{"compound": "Sr2PdCuIn4", "space_group": "Amm2, #38", "method": "DFT (r2SCAN)", "Cu–In nearest-neighbor distance [Å]": 2.70, "Pd–In nearest-neighbor distance [Å]": 2.78, "Sr–Pd nearest-neighbor distance [Å]": 3.14, "Sr–Cu nearest-neighbor distance [Å]": 3.18}
{"compound": "YNi2Al", "space_group": "Pmmn, #59", "method": "DFT (r2SCAN)", "Ni–Al nearest-neighbor distance [Å]": 2.42, "Y–Ni nearest-neighbor distance [Å]": 2.78}
{"compound": "ordered Hf0.5Ti0.5Pd3", "space_group": "P4/mmm, #123", "method": "DFT (r2SCAN)", "NN Pd–Pd separation [Å]": 2.76, "Ti–Pd nearest-neighbor distance [Å]": 2.76, "Hf–Pd nearest-neighbor distance [Å]": 2.79}
{"compound": "BiInSe", "space_group": "Pnma, #62", "method": "r2SCAN+rVV10", "In–Se nearest-neighbor distance [Å]": 2.65, "Bi–In nearest-neighbor distance [Å]": 2.88}
{"compound": "KVO2(SO4)·3H2O", "space_group": "P21, #4", "method": "DFT (r2SCAN)", "H–O nearest-neighbor distance [Å]": 0.97, "S–O nearest-neighbor distance [Å]": 1.45, "V–O nearest-neighbor distance [Å]": 1.61, "K–O nearest-neighbor distance [Å]": 2.75}
{"compound": "Ba3Pd8In", "space_group": "R3m, #160", "method": "DFT (r2SCAN)", "NN Pd–Pd separation [Å]": 2.73, "Pd–In nearest-neighbor distance [Å]": 3.15, "Ba–Pd nearest-neighbor distance [Å]": 3.17}
{"compound": "Pd7AlP2Te2", "space_group": "I4/mmm, #139", "method": "DFT (r2SCAN)", "Pd–P nearest-neighbor distance [Å]": 2.31, "Pd–Te nearest-neighbor distance [Å]": 2.73, "Pd–Al nearest-neighbor distance [Å]": 2.76}
{"compound": "La2Ag4Al3Sn", "space_group": "P-4m2, #115", "method": "DFT (r2SCAN)", "Ag–Al nearest-neighbor distance [Å]": 2.55, "Ag–Sn nearest-neighbor distance [Å]": 2.75, "La–Ag nearest-neighbor distance [Å]": 3.40}
{"compound": "AgHg2InBr4", "space_group": "P1", "method": "r2SCAN+rVV10", "In–Br nearest-neighbor distance [Å]": 2.49, "Ag–Hg nearest-neighbor distance [Å]": 2.75}
{"compound": "NiRuCuGe", "space_group": "F-43m, #216", "method": "DFT (r2SCAN)", "Ni–Cu nearest-neighbor distance [Å]": 2.52, "Ni–Ge nearest-neighbor distance [Å]": 2.52, "Ru–Cu nearest-neighbor distance [Å]": 2.52}
{"compound": "RbMgRu2O8", "space_group": "P-3, #147", "method": "DFT (r2SCAN)", "Ru–O nearest-neighbor distance [Å]": 1.73, "Mg–O nearest-neighbor distance [Å]": 2.06, "Rb–O nearest-neighbor distance [Å]": 3.12}
{"compound": "Ti4C2AsP", "space_group": "P-6m2, #187", "method": "DFT (r2SCAN)", "Ti–C nearest-neighbor distance [Å]": 2.17, "Ti–P nearest-neighbor distance [Å]": 2.50, "Ti–As nearest-neighbor distance [Å]": 2.61}